Computed values

r2SCAN gives SnRuS in P2_1/c a unit cell volume of 226.7 Å³ and a number of formula units Z of 4.
r2SCAN gives K2CaMgH6 in Fm-3m a volume of the unit cell (40 atoms) of 597.6 Å³ and a volume per atom of 14.94 Å³.
r2SCAN+rVV10 gives K2NaInI4 in P2/m a unit cell volume of 322.0 Å³ and a number of formula units Z of 1.
PBE+U predicts that CdCo2B2O7 in R3c has a conventional cell volume (hexagonal axes) of 1005 Å³ and a number of atoms in the cell of 72.
MACE-MPA-0 (machine-learned potential) predicts that GdZnAsO in P4/nmm has a unit cell volume of 141.4 Å³, a number of atoms in the cell of 8 and a volume per atom of 17.68 Å³.
MACE-MPA-0 (machine-learned potential) predicts that Li3Zn in Fm-3m has a unit cell volume (Z = 4) of 266.7 Å³.
r2SCAN+rVV10 gives C17H13NO5 in P-1 a cell volume V of 658.8 Å³, a number of formula units Z of 2 and a volume per atom of 9.150 Å³.
r2SCAN predicts that Ru2Ir2Co in R3m (remark: doubtful) has a conventional cell volume (hexagonal axes, 15 atoms) of 201.1 Å³ and a volume per atom of 13.41 Å³.
HSEsol predicts that Mg20BeSe20S in P1 has a volume of the conventional unit cell of 1057 Å³ and a number of formula units Z of 1.
vdW-DF3-opt2 predicts that β-Mo2N has a conventional cell volume of 143.3 Å³ and a number of atoms in the cell of 12.
r2SCAN gives InGaBi2 in P3m1 a volume of the conventional unit cell of 141.2 Å³, a number of formula units Z of 1 and a volume per atom of 35.29 Å³.
HSE06 predicts that W3Mo in P4/nmm has a volume of the conventional unit cell of 125.8 Å³ and a number of formula units Z of 2.
r2SCAN0 gives ScGeTe4 in Cmc2_1 a cell volume V (24 atoms) of 742.8 Å³.
r2SCAN gives B1 KH a volume of the conventional unit cell (Z = 4) of 181.3 Å³ and a volume per atom of 22.67 Å³.
SevenNet-0+D3(BJ) (machine-learned potential) gives BaSeS in Cc a unit cell volume (Z = 4) of 370.5 Å³.
r2SCAN+rVV10 gives Rb2PaI5F in I4mm a volume of the unit cell of 776.2 Å³ and a number of formula units Z of 2.